Simulation summary

When electron carriers in SnF4 (I4/mmm, #139) is calculated with r²SCAN with spin–orbit coupling, the S at carrier concentration 1e+18 cm⁻³ and T = 300 K is -421 uV/K, the S at carrier concentration 1e+19 cm⁻³ and T = 300 K is -229 uV/K and the S at carrier concentration 1e+20 cm⁻³ and T = 300 K is -77 uV/K. We ran HSE06 with spin–orbit coupling on valence-band holes in kalicinite (KHCO3) (remark: The holes are so heavy that they may hop rather than move in bands, which the calculation assumes) and found that its S at carrier concentration 1e+18 cm⁻³ and T = 300 K is 713 uV/K, its S at carrier concentration 1e+19 cm⁻³ and T = 300 K is 515 uV/K, its S at carrier concentration 1e+20 cm⁻³ and T = 300 K is 317 uV/K and its S at carrier concentration 1e+21 cm⁻³ and T = 300 K is 129 uV/K. We ran r²SCAN with spin–orbit coupling on electron carriers in CaS2O7 (P-1, #2) and found that its S at carrier concentration 1e+18 cm⁻³ and T = 300 K is -442 uV/K, its S at carrier concentration 1e+19 cm⁻³ and T = 300 K is -249 uV/K and its S at carrier concentration 1e+20 cm⁻³ and T = 300 K is -89 uV/K. We ran HSE06 with spin–orbit coupling on holes in GaAl3O6 (R-3) and found that its S at carrier concentration 1e+18 cm⁻³ and T = 300 K is 763 uV/K, its S at carrier concentration 1e+19 cm⁻³ and T = 300 K is 565 uV/K, its S at carrier concentration 1e+20 cm⁻³ and T = 300 K is 368 uV/K and its S at carrier concentration 1e+21 cm⁻³ and T = 300 K is 183 uV/K.